Calculations on BaB2C2 in I4/mcm with DFT-HSE06 yield a theoretical min. direct gap of 0.88 eV, a theoretical fundamental gap including spin–orbit effects of 0.40 eV and a theoretical direct band gap with SOC of 0.88 eV.
With DFT-HSE06, we obtain for MoGdO4Br in #2 a theoretical min. direct gap of 3.21 eV.
Calculations on Mg5CBi2 in #36 with r2SCAN+rVV10 yield a theoretical min. direct gap of 0.27 eV.
Calculations on Rb2Na4P6O18·6H2O in P-1 with DFT-HSE06 yield a theoretical min. direct gap of 7.12 eV and a theoretical fundamental gap including spin–orbit effects of 7.06 eV.
With DFT-HSE06, we obtain for bismuth nickel iron oxide (BiNi2FeO6) in #146 a theoretical min. direct gap of 1.88 eV and a theoretical fundamental gap including spin–orbit effects of 1.81 eV.
Calculations on copper palladium fluoride (CuPdF4) in #14 with DFT-HSE06 yield a theoretical min. direct gap of 2.82 eV.
With DFT-HSE06, we obtain for Na2BiCuF8 in P-1 a theoretical min. direct gap of 1.51 eV, a theoretical fundamental gap including spin–orbit effects of 1.29 eV and a theoretical direct band gap with SOC of 1.47 eV.
With DFT-HSE06, we obtain for zirconium molybdenum oxide (ZrMo2O8) in #163 a theoretical min. direct gap of 4.58 eV and a theoretical fundamental gap including spin–orbit effects of 4.45 eV.
With DFT-HSE06, we obtain for CdFeCl4 in I-4 a theoretical min. direct gap of 3.48 eV.
With r2SCAN+U, we obtain for cerium cadmium manganese oxide (CeCd2MnO6) in #14 a theoretical min. direct gap of 2.13 eV.
Calculations on Tl3AsCl6 in #14 with r2SCAN+rVV10 yield a theoretical min. direct gap of 2.45 eV and a theoretical fundamental gap including spin–orbit effects of 2.16 eV.
Calculations on C12H9BrN2O2S in P-1 with r2SCAN+rVV10 yield a theoretical min. direct gap of 2.82 eV.